Calculated properties

Task: estimate the HSE06 hybrid DFT result for O$_{13}$P$_4$Y$_2$ [C222$_1$].
Answer: high-frequency relative permittivity 2.55, refractive index n 1.60, birefringence 0.048, R (below E$_g$) 0.053 and electronic polarizability 21.3 Å³ per formula unit